HSE gives CaBr2·H2O (Pnma) a calculated least direct gap of 5.58 eV, a calculated band gap with spin-orbit coupling of 5.45 eV and a calculated least direct gap with spin-orbit coupling of 5.45 eV.